DFT results

Ba3 Ni1 O9 Sb2 in P-3m1; r2SCAN+U; sizes of spin moments (with spin-orbit coupling, Ni): 1.73 μB
Cl1 H2 O2 Yb1 in P21/m; r2SCAN+rVV10; sizes of spin moments (with spin-orbit coupling, Yb): 0.86 μB
Au1 Ni1 Pd1 Pt1 in P4mm; r2SCAN; sizes of spin moments (with spin-orbit coupling, Ni): 1.09 μB; sizes of spin moments (with spin-orbit coupling, Pd): 0.25 μB; sizes of spin moments (with spin-orbit coupling, Pt): 0.30 μB; net spin moment (with spin-orbit coupling): 1.56 μB per formula unit
La3Cr2CmV2O12 in Pmm2; r2SCAN+U; sizes of spin moments (with spin-orbit coupling, Cr): 2.34 μB; sizes of spin moments (with spin-orbit coupling, Cm): 6.35 μB; sizes of spin moments (with spin-orbit coupling, V): 1.43 μB
Mn2CoPt5 in Pbam; r2SCAN; sizes of spin moments (with spin-orbit coupling, Mn): 3.98 μB; sizes of spin moments (with spin-orbit coupling, Co): 2.16 μB
Br6 I1 S1 Ti3 in P3m1; r2SCAN+U+rVV10; sizes of spin moments (with spin-orbit coupling, Ti): 0.85 μB; net spin moment (with spin-orbit coupling): 3.00 μB per formula unit
Cl2 F3 Pu2 in C2/m; r2SCAN+U; sizes of spin moments (with spin-orbit coupling, Pu): 4.63 μB
Ce1 Rh2 Sn2 in P4/nmm; r2SCAN; sizes of spin moments (with spin-orbit coupling, Ce): 0.99 μB